DFT results

NiTiGe2O7 [P1], temperature: 300 | r2SCAN+U | four-phonon contribution to the total scattering rate of heat-carrying phonons at 300 K (BTE, r2SCAN+U) 12.0 % | Λ50 (r2SCAN+U phonon BTE, 300 K) 34.0 nm
Mg4VO5 [I4/m], temperature: 300 | r2SCAN+U | four-phonon contribution to the total scattering rate of heat-carrying phonons at 300 K (BTE, r2SCAN+U) 6.0 % | Λ50 (r2SCAN+U phonon BTE, 300 K) 71.3 nm